| crystal | space group | theory | remark | result |
|---|---|---|---|---|
| Rh4As4Te3Se | R3 | B3PW91 | - | calculated minimum vertical band gap 1.940 eV |
| Ti₃CO₃ | P2₁/m | r2SCAN meta-GGA | metallic, and in good metals electrons carry most of the heat | bulk modulus divided by modulus of rigidity 1.47; longitudinal wave velocity 8.38 km s⁻¹; shear wave velocity 5.00 km s⁻¹; vm 5.53 km s⁻¹; TD 749 K; theoretical minimum κL 2.1 W/m·K |